BeP₂O₄F₄ [#122]
functional: r2SCAN
unit cell volume (Z = 4): 680.2 Å³

IrWO₅ [#38]
functional: CHGNet 0.3.0 (machine-learned potential)
unit cell volume (Z = 2): 192.3 Å³
volume per atom: 13.73 Å³

Ni₂W(CN)₈ [#140]
functional: r2SCAN
unit cell volume (76 atoms): 1492 Å³
volume per atom: 19.63 Å³

Mo₃Ru₄Al [#65]
functional: r2SCAN
unit cell volume: 227.9 Å³
number of atoms in the cell: 16

ordered Hf₀.₅Ti₀.₅Pt₅ [#12]
functional: r2SCAN
unit cell volume (24 atoms): 373.1 Å³

TiNbB₄ [#191]
functional: r2SCAN
unit cell volume (6 atoms): 53.16 Å³

Ho3Pt2Ga9 [Immm]
functional: r2SCAN
unit cell volume: 505.1 Å³
number of formula units Z: 2

strontium aluminate [#62]
functional: r2SCAN
unit cell volume: 284.3 Å³
number of atoms in the cell: 28